Simulation summary

Ni2Rh2Pd intermetallic [Immm]; MACE-MPA-0 (machine-learned potential); cell volume V 132.9 Å³; number of atoms in the cell 10
magnesium zinc oxide (MgZn3O4) [Cm]; rigid-ion Morse (force field); cell volume V 187.8 Å³; number of formula units Z 2
GdRhIn intermetallic [P-62m]; GGA-PBE; cell volume V 197.0 Å³; number of formula units Z 3
tungsten rhenium carbide (W5Re2C7) [Amm2]; r²SCAN; cell volume V (Z = 2) 287.6 Å³
tantalum ruthenium silicide (TaRu3Si2) [P4/mmm]; MACE-MPA-0 (machine-learned potential); cell volume V (Z = 1) 82.70 Å³; volume per atom 13.78 Å³
TiPdAl intermetallic [P63/mmc]; r²SCAN+rVV10; cell volume V 91.26 Å³; number of formula units Z 2
Ca4Fe4P4C3N [I4mm]; GGA-PBEsol; cell volume V 439.9 Å³; number of atoms in the cell 32
Ta2W2Nb intermetallic [I4mm]; r²SCAN; cell volume V (Z = 2) 170.3 Å³
SrCaZr2O6 [P4/mmm]; rigid-ion Morse (force field); cell volume V 142.0 Å³; number of atoms in the cell 10
Te [Pm-3m]; r²SCAN; cell volume V (1 atom) 32.48 Å³
indium gallium arsenide (InGaAs2) [P3m1]; GFN1-xTB (tight binding); cell volume V 201.7 Å³; number of formula units Z 2
ZnAlSbTe [R3m]; r²SCAN+rVV10; cell volume V (hexagonal axes, 12 atoms) 344.2 Å³
CsSnH3 [Cm]; r²SCAN+rVV10; cell volume V 244.5 Å³; number of atoms in the cell 10
rock-salt PbTe; r²SCAN; cell volume V 278.9 Å³; number of formula units Z 4; volume per atom 34.86 Å³
lithium zinc silicide (Li2ZnSi) [F-43m]; GGA-PBEsol; cell volume V 213.4 Å³; number of formula units Z 4
W2Mo2S5Se3 [Cm]; r²SCAN+D3(BJ); cell volume V 453.1 Å³; number of formula units Z 2; volume per atom 18.88 Å³